Calculated properties

## WC-type molybdenum monocarbide
MACE-MPA-0 (machine-learned potential) results
volume per atom: 10.3 Å3/atom

## interface between a-Ta0.8Si0.2O1.46N0.63 and GaN
dielectric-dependent PBE0 results
remark: a learned potential made the glass
calculated insulator bandgap Eg: 4.129 eV

## rhombohedral yttrium tungsten oxide (Y6WO12) [#148], V(O) defect, 18f (0.03, 0.22, 0.4)
r²SCAN with HSE06 band edges results
remark: further charges may be stable
(+2/+1) defect level above the top of the valence band: 3.48 eV
(+2/+1) defect level below the bottom of the conduction band: 1.05 eV

## TlMnNpCl6 [P-31c]
r²SCAN+U results
formation energy per atom: -1.86 eV atom⁻¹